Calculated properties

With PET-MAD-S 1.6 (machine-learned potential), we obtain for RbAg2TlSe2 in Pmma, orthorhombic a total energy minus that of the P-3m1 configuration in which 25% of pairs are unlike of 15.59 meV atom⁻¹.